{"formula": "CsTmS2", "sg": "R-3m, #166", "xc": "r²SCANh", "remark": "other calculations of this phase find no net moment", "magnetic moment [μB per formula unit]": 2.0}
{"formula": "infinite-layer YNiO2", "sg": "P4/mmm", "xc": "mBEEF", "remark": "doubtful; another spin order may be lower", "magnetic moment [μB per formula unit]": 0.95}
{"formula": "ZrTi15S32", "sg": "R-3m, #166", "xc": "r²SCANh", "magnetic moment [μB per formula unit]": 0.00}
{"formula": "La2WMoN6", "sg": "R3", "xc": "r²SCAN+rVV10", "magnetic moment [μB per formula unit]": 0.00}
{"formula": "Cs2CuBeF6", "sg": "Pc, #7", "xc": "r2SCAN meta-GGA", "remark": "the magnetic order is undecided", "magnetic moment [μB per formula unit]": 1.0}
{"formula": "FeIr5", "sg": "P4/mmm", "xc": "r2SCAN meta-GGA", "magnetic moment [μB per formula unit]": 0.00}
{"formula": "Sc8FeCu2", "sg": "C2/m, #12", "xc": "r2SCAN meta-GGA", "magnetic moment [μB per formula unit]": 0.00}
{"formula": "CsCuHg2S3", "sg": "P42/mmc", "xc": "r2SCAN meta-GGA", "magnetic moment [μB per formula unit]": 0.00}
{"formula": "Ni2Co3Ge", "sg": "P-3m1, #164", "xc": "DFT (PBEsol)", "remark": "another spin order may be lower", "magnetic moment [μB per formula unit]": 3.89}
{"formula": "SrTiCu", "sg": "P4/nmm, #129", "xc": "r2SCAN meta-GGA", "remark": "the magnetic order is undecided", "magnetic moment [μB per formula unit]": 0.19}
{"formula": "Sr3CdO", "sg": "P4/mmm", "xc": "r2SCAN meta-GGA", "magnetic moment [μB per formula unit]": 0.00}
{"formula": "ScSe3", "sg": "P21/m, #11", "xc": "vdW-DF-cx", "magnetic moment [μB per formula unit]": 0.00}
{"formula": "calcium titanium trioxide", "sg": "R-3, #148", "xc": "r2SCAN meta-GGA", "magnetic moment [μB per formula unit]": 0.00}
{"formula": "MnTaNb2S6", "sg": "P1, #1", "xc": "r²SCAN+rVV10", "magnetic moment [μB per formula unit]": 0.00}
{"formula": "La2Mo2Te5", "sg": "P21/m, #11", "xc": "r²SCAN+rVV10", "remark": "the magnetic order is undecided", "magnetic moment [μB per formula unit]": 0.00}
{"formula": "BaLaScTiO6", "sg": "R3, #146", "xc": "r2SCAN meta-GGA", "magnetic moment [μB per formula unit]": 0.00}
{"formula": "Fe2S2O9", "sg": "Fdd2, #43", "xc": "PBE+U", "magnetic moment [μB per formula unit]": 0.00}
{"formula": "KAgSrNb6Cl18", "sg": "R3, #146", "xc": "HSE06 hybrid DFT", "magnetic moment [μB per formula unit]": 0.00}
{"formula": "magnesium silicon arsenide", "sg": "P21, #4", "xc": "r2SCAN meta-GGA", "magnetic moment [μB per formula unit]": 0.00}
{"formula": "wolframite-type MnMoO4", "sg": "P2/c", "xc": "r²SCAN+U", "magnetic moment [μB per formula unit]": 0.00}
{"formula": "Na2Ti2O5", "sg": "C2/m", "xc": "r2SCAN meta-GGA", "magnetic moment [μB per formula unit]": 0.00}
{"formula": "SrPa2O6", "sg": "I4/mmm, #139", "xc": "r2SCAN meta-GGA", "magnetic moment [μB per formula unit]": 0.00}
{"formula": "KBa2MnTe4Br", "sg": "I4/mcm, #140", "xc": "DFT (PBE)", "magnetic moment [μB per formula unit]": 0.00}
{"formula": "LiSr2TcO6", "sg": "I4/m, #87", "xc": "DFT (PBE)", "magnetic moment [μB per formula unit]": 0.00}